Simulation summary

Q: What does vdW-DF3-opt2 give for ferric selenite (P6_3/m)?
A: The calculated bandgap is 1.0 eV.

Q: What does r2SCAN meta-GGA give for Ca5Zn4Sn (P4/mmm)?
A: The bare Drude plasma energy is 5.49 eV, the minimum principal-axis bare plasma energy ħω_p,min is 4.46 eV, the lowest plasmon excitation energy is 11.72 eV, the plasmonic quality factor −ε1/ε2 at 633 nm is 0.51, the opaque-surface solar absorptance α_sol is 31 % and the luminous transmittance of a 10 nm thick film is 38 %.

Q: What does r2SCAN meta-GGA give for the (001) surface of Ti2Ge3Si (Pmma) (ending in Ge over Ti, pattern: 1 of 2 that end so)?
A: The average surface stress (fxx + fyy)/2 (positive in tension) is 2.0 N/m.

Q: What does r2SCAN+rVV10 give for Bi3AmS6 (P2_1/m)?
A: The number of 6s electrons per bismuth atom in filled states is 1.9, the EF-referenced center of mass of the occupied Bi 6s partial DOS is -10.17 eV, the number of 6p electrons per bismuth atom in filled states is 2.2, the number of 6d electrons per americium atom in filled states is 2.0, the number of 5f electrons per americium atom in filled states is 6.3 and the EF-referenced center of mass of the occupied Am 5f partial DOS is -0.88 eV.

Task: estimate the r2SCAN meta-GGA result for PdSn5As4 (I4/mmm).
Answer: L* 88, a* -1, CIELAB yellow-blue coordinate b* -2 and metric chroma C*ab 2

Task: estimate the HSE06 hybrid DFT result for LiAg3Cl6 (Cmmm).
Answer: calculated bandgap 0.0 eV

Task: estimate the HSE06 hybrid DFT result for SrSnS2 (P4/mmm) (on the lattice of CaSnS2).
Answer: lowest optical phonon frequency at Γ (imaginary shown as negative) -115.5 cm⁻¹

Q: What does r2SCAN meta-GGA give for Ti3Mo3Sb2 (R32)?
A: The ε1 at 633 nm is 6.3 and the imaginary relative permittivity (2nk) at 633 nm is 33.

Q: What does r2SCAN+rVV10 give for a monoclinic bismuth vanadate (010)/monoclinic titanium trisulfide (001) junction?
A: The ideal work of separation (W_sep) is 0.31 J m-2, the minimum atom–atom distance between film and substrate is 2.93 Å and the interfacial dipole energy is 0.23 eV.

Task: estimate the r2SCANh result for copper barium tin sulfide (P3_121).
Answer: net magnetic moment μ 0.0 μB per atom

Task: estimate the DFT (PBEsol) result for Li2TaIr4Al (P4/mmm).
Answer: rigidity modulus 104 GPa and modulus of elasticity 270 GPa

Task: estimate the PBE0 result for Li_Ga-Li_Ga in beta-gallium(III) oxide (C2/m) (remark: the host may rearrange around Li_Ga–Li_Ga(+2)).
Answer: association energy (positive means attraction) for Li_Ga^{•} + Li_Ga^{•} → (Li_Ga–Li_Ga)^{••} 1.78 eV